Calculated properties

CaV4CoInSi [I4/mmm] by r2SCAN meta-GGA → volume of the conventional unit cell (Z = 4) 544.3 Å³
HfPt2Cu [I4/mmm] by r2SCAN meta-GGA → unit cell volume 123.6 Å³, number of atoms in the cell 8
Cd2Ge2PAs3 [C2] by SevenNet-l3i5 (machine-learned potential) → unit-cell volume 816.4 Å³, number of formula units Z 4
Ag3As [Pmmn] by MACE-MPA-0 (machine-learned potential) → unit-cell volume (8 atoms) 147.0 Å³
HfGe2 [Cmcm] by r2SCAN meta-GGA → unit cell volume (Z = 4) 213.1 Å³
Cd2AsI [P3m1] by PBE+D3(BJ) → cell volume 132.8 Å³, number of atoms in the cell 4, volume per atom 33.20 Å³
TaNbCo4Al6 [I4/mmm] by DFT (PBEsol) → cell volume 309.9 Å³, number of formula units Z 2
AuScO2 [R-3m] by r2SCAN meta-GGA → unit-cell volume (hexagonal axes) 165.6 Å³, number of atoms in the cell 12
minrecordite CaZnC2O6 by PET-OMAD-S (machine-learned potential) → conventional cell volume (hexagonal axes, 30 atoms) 319.6 Å³, volume per atom 10.65 Å³
Cs3Cl4 [P4/mmm] by DFT (PBE) → conventional cell volume 710.6 Å³, number of formula units Z 2
MgHf2Ni2 [P4/mbm] by MACE-MPA-0 (machine-learned potential) → cell volume (10 atoms) 170.7 Å³, volume per atom 17.07 Å³
MgCdSe2 [P3m1] by PET-OMAD-S (machine-learned potential) → unit cell volume 108.7 Å³, number of formula units Z 1
TiRuAl [I4mm] by DFT (PBE) → conventional cell volume (6 atoms) 89.30 Å³
Y3LiAl2 [P4/mmm] by r2SCAN meta-GGA → cell volume V 145.7 Å³, number of atoms in the cell 6
BaPd2PAs [P4mm] by DFT (PBE) → unit-cell volume 109.6 Å³, number of formula units Z 1
Fe4Si5Ge3 [C2] by optPBE-vdW → cell volume V 380.3 Å³, number of formula units Z 2, volume per atom 15.85 Å³
KRbAl2As2O [P-1] by r2SCAN meta-GGA → cell volume (14 atoms) 327.8 Å³
Sr2PbHf6O16 [R-3] by HSE06 hybrid DFT → unit-cell volume (hexagonal axes) 951.0 Å³, number of atoms in the cell 75
YGa6 [Pm-3m] by rSCAN → unit cell volume 202.4 Å³, number of atoms in the cell 7
InGeSi [P-3m1] by r2SCAN meta-GGA → cell volume 1837 Å³, number of formula units Z 26
Au3Sn [Imm2] by DFT (PBEsol) → volume of the unit cell 150.0 Å³, number of atoms in the cell 8, volume per atom 18.75 Å³
Pt5In [C2/m] by PET-MAD-S 1.6 (machine-learned potential) → unit-cell volume 191.7 Å³, number of atoms in the cell 12
Ta4Te [P4/nmm] by DFT (PBE) → unit cell volume (Z = 2) 208.7 Å³, volume per atom 20.87 Å³
CaSiTe3 [R-3] by r²SCAN+rVV10 → unit cell volume (hexagonal axes) 960.3 Å³, number of atoms in the cell 30